Tl2AgGaF6 in Fm-3m was studied in r2SCAN, where its energy separation ΔE to the next valence band equals 0.00 eV.
ZnTiN2 in I-42d was studied in r2SCAN, where its energy separation ΔE to the next valence band equals 0.44 eV.